Simulation summary

When monoclinic Bi₆CaIn₃Sr₂ in C2/m is calculated with HSE06 hybrid DFT, the unit cell volume is 740.0 Å³ and the number of formula units Z is 2.

We ran r2SCAN meta-GGA on hexagonal CaOTeZn in P6₃mc and found that its volume of the unit cell (Z = 2) is 171.2 Å³ and its volume per atom is 21.40 Å³.

We ran MACE-MPA-0+D3(BJ) (machine-learned potential) on trigonal AsNOTh₂ in P3m1 and found that its volume of the conventional unit cell (5 atoms) is 97.67 Å³ and its volume per atom is 19.53 Å³.

We ran PET-MAD-S 1.6 (machine-learned potential) on monoclinic AlN₃SiZn in P2₁ and found that its unit cell volume is 124.2 Å³ and its number of formula units Z is 2.